Computed values

r2SCAN+rVV10 run on ordered Mg0.2Cd0.8Te in I-4m2, (001) facet, terminated by a half layer of Cd, with Te, Cd, Te and Mg beneath, from the bulk band edges finished: surface EA = 3.93 eV
r2SCAN+rVV10 run on TeSe2 in C2, (20-1) surface, ending in half a plane of Te over Se, from the bulk band edges finished: surface EA = 4.15 eV
r²SCAN run on PtCa2O4 in Pbam, (010) facet, O-terminated, with Pt beneath, from the bulk band edges finished: surface EA = 4.51 eV
r2SCAN+rVV10 run on CaSrBa2Se4 in P2/m, (111) facet, CaSrBa2Se4-terminated, with CaSrBa2Se4 beneath, from the bulk band edges finished: surface EA = 2.37 eV
HSE run on OsScCa2O6 in P21/c, (010) facet, t_film = 5.6 Å (remark: not the ground state) finished: surface EA = 3.07 eV
r2SCAN+rVV10 run on RbGdSe2 in R-3m, (10-14) surface, ending in Se over RbGd, from the bulk band edges finished: surface EA = 2.50 eV
r²SCAN run on Lu2Sr3O6 in I4/mmm, (101) facet, O-terminated, with Lu beneath, from the bulk band edges finished: surface EA = 1.01 eV
HSE run on CdAg2GeS4 in Pmn21, (010) facet, Ag2S2-terminated, with GeS beneath, from the bulk band edges finished: surface EA = 4.36 eV